Formula, Space group, Functional, Remark, Formation energy referenced to the R-3 phases of CdTiO3 and CdSnO3 [meV atom⁻¹]
Cd2TiSnO6, R3, r2SCAN meta-GGA, doubtful: it includes the strain energy of another functional's geometry, 25.06